First-principles data

## A15 Fe
LAK results
D(E) averaged from about 0.4 eV below to about 0.4 eV above EF: 0.606 states/eV per atom
spin polarization near the Fermi level: -64.37 %
maximum local spin moment: 2.853 μ_B
observed: Fe (fcc, Fm-3m): ordered moment 0.7 μB (for Fe, metastable fcc phase)

## BeMg4Se5 (space group I-4, no. 82)
PBEsol results
electron band mass: 0.19 m0

## tetragonal PdO (space group P42/mmc, no. 131)
r2SCAN results
Vzz at the O nucleus: 2.02 ×10²¹ V/m²
EFG asymmetry (O): 0.00
magnitude of the O quadrupole coupling constant: 1.25 MHz
highest ν_NQR(O): 0.376 MHz

## GaAl(PO4)2 (space group C2, no. 5), (10-1) face
r2SCAN results
specific surface energy: 1.03 J/m²

## Zr3NiPtAuAl3 (space group P-6, no. 174)
r2SCAN results
interband part of Im ε(ω) at a photon energy of 3 eV: 13
interband part of Im ε(ω) at a photon energy of 5 eV: 8.8

## Ba2SrWO6 (space group C2/m, no. 12), p-type transport
HSE06 with spin–orbit coupling results
Seebeck coefficient α for a doping density of 1e+18/cm³ at 600 K: 791 uV/K
Seebeck coefficient α for a doping density of 1e+19/cm³ at 600 K: 593 uV/K
Seebeck coefficient α for a doping density of 1e+20/cm³ at 600 K: 396 uV/K
Seebeck coefficient α for a doping density of 1e+21/cm³ at 600 K: 207 uV/K

## LaPaV2O8 (space group I-4)
r2SCAN shifted to the HSE06 gap results
no(589 nm): 3.69
index of refraction along c at a wavelength of 589 nm: 2.91

## CoRh3Ir4 (space group C2/m, no. 12)
r2SCAN results
largest local spin moment inside an integration sphere: 2.09 μ_B